Crystal  Functional  Isochoric heat capacity (50 K) [J/(mol K)]  Isochoric heat capacity (100 K) [J/(mol K)]  Isochoric heat capacity (200 K) [J/(mol K)]  Isochoric heat capacity (298 K) [J/(mol K)]  Isochoric heat capacity (600 K) [J/(mol K)]  Isochoric heat capacity (1000 K) [J/(mol K)]  expt.
CsCl-type KF  DFT-r2SCAN  13.2  31.8  44.0  47.0  49.2  49.6  KF (Fm-3m): heat capacity = 50 J/(mol K) (298 K)